HSE06 gives Be5ZnN4 (P3m1) a calculated band gap of 3.78 eV.